Simulation summary

- AlH2P3O10·2H2O [P2/c]: r2SCAN+rVV10 highest mode slope -21.4 cm-1/GPa, highest mode Gruneisen parameter -0.20, bulk modulus 34 GPa
- SrRu2O6 [P-31m]: DFT-r2SCAN highest mode slope 3.8 cm-1/GPa, highest mode Gruneisen parameter 0.53, least Gruneisen parameter of modes from 50 cm-1 -0.3, bulk modulus 92 GPa
- chalcopyrite CuBSe2 [I-42d]: DFT-r2SCAN highest mode slope 7.0 cm-1/GPa, highest mode Gruneisen parameter 1.18, least Gruneisen parameter of modes from 50 cm-1 -0.1, bulk modulus 98 GPa
- Na3RuH7 [P4_2/mnm]: DFT-r2SCAN highest mode slope 25.4 cm-1/GPa, highest mode Gruneisen parameter 0.38, least Gruneisen parameter of modes from 50 cm-1 0.15, bulk modulus 31 GPa
- BaGa2As2 [P21/c]: r2SCAN+rVV10 highest mode slope 3.3 cm-1/GPa, highest mode Gruneisen parameter 0.56, least Gruneisen parameter of modes from 50 cm-1 0.1, bulk modulus 44 GPa
- ZnSc2O4 spinel: DFT-r2SCAN highest mode slope 5.2 cm-1/GPa, highest mode Gruneisen parameter 1.36, least Gruneisen parameter of modes from 50 cm-1 -1.1, bulk modulus 165 GPa
- Cu3MgFe2O8 [R-3m]: r2SCAN+U highest mode slope 4.9 cm-1/GPa, highest mode Gruneisen parameter 1.39, least Gruneisen parameter of modes from 50 cm-1 -0.28, bulk modulus 189 GPa
- TiMoC2 [R3m]: DFT-r2SCAN highest mode slope 3.1 cm-1/GPa, highest mode Gruneisen parameter 1.29, least Gruneisen parameter of modes from 50 cm-1 1.29, bulk modulus 308 GPa